First-principles data

1. Al3Sb2As in I-4m2, tetragonal: PBE (remark: doubtful) total (electronic + ionic) dielectric constant 14
2. Ba2YAsO6 in Fm-3m, cubic: PBEsol total (electronic + ionic) dielectric constant 21
3. α-quartz silicon(IV) oxide in P3_221, trigonal: PBE total (electronic + ionic) dielectric constant 5; vs experiment: static permittivity = 4.52 (quartz)
4. Po3TeO9 in R-3: r²SCAN+rVV10 total (electronic + ionic) dielectric constant 25